First-principles data

crystal & symmetry & functional & result \\
\hline
Fr2KMo3F12 & R-3m & DFT-HSE06 & largest sphere-integrated Mo moment magnitude 1.69 Bohr magnetons \\
RbCr5O8 & C2/m & DFT-HSE06 & largest sphere-integrated Cr moment magnitude 2.46 Bohr magnetons \\
CeMgInBr6 & P-31c & DFT-HSE06 & largest sphere-integrated Ce moment magnitude 0.99 Bohr magnetons \\
La2NiPdO6 & P2_1/c & DFT-HSE06 & largest sphere-integrated Ni moment magnitude 1.65 Bohr magnetons \\